Compound & Space group & Case & Theory & Result \\
\hline
Hf2CoRhBi2 & Pm, no. 6 & - & r2SCAN + SOC & spin splitting of the valence band 0.00 meV; k-linear spin-splitting coefficient of the valence band 0.11 eV Å; spin splitting of the conduction band 9 meV; spin-splitting parameter α of the conduction band 0.14 eV Å \\
ordered Sr1.75Ca0.25As & R3m, no. 160 & cell parameters taken from Sr7CaP4 & r²SCAN & minimum optical phonon frequency ω_min at the Γ point (imaginary modes negative) 51.39 cm-1 \\
Ba3SrP2N6 & P-3m1, no. 164 & - & r²SCAN & ΔEf -1.07 eV/atom \\
MnTiF6 & Fm-3m, no. 225 & Cl(F) defect, 1 out of 24 & HSE06 & calculated widest gap in the density of states around EF 3.554 eV; calculated energy of the lowest unoccupied state relative to the highest occupied state 3.554 eV; net spin magnetization integrated over the cell 20 μB; largest single-site spin moment (m_max) 4.457 μB \\